According to PET-MAD-S 1.6 (machine-learned potential), Tl2ZnF4 [I4/mmm] has a unit cell volume (14 atoms) of 233.9 Å³. According to r²SCAN+U, PbCr2O4 [Fd-3m] has a unit cell volume (Z = 8) of 706.2 Å³.